Computed values

Formula & Space group & Theory & Proportion of κL due to wave-like phonon tunnelling at room temperature (Boltzmann equation, r2SCAN) [%] & Ratio of largest to smallest principal lattice thermal conductivity at room temperature from the phonon Boltzmann equation at the r²SCAN level & Lattice thermal conductivity along the least conductive direction at room temperature (BTE, r2SCAN) [W/m·K] & Average phonon broadening relative to mode frequency at room temperature from the BTE with the r2SCAN functional [%] & Tr(κL)/3 (r2SCAN, T = 300 K) [W/m·K] \\
\hline
CuAlTeSe & Cc, no. 9 & Boltzmann equation in r²SCAN & 1.27 & 1.17 & 6.10 & 1.55 & 6.57 \\